Simulation summary

compound; space group; theory; spin part of the magnetisation [T]
intermetallic ScCo4Pd; F-43m, cubic; r²SCAN + spin-orbit coupling; 1.01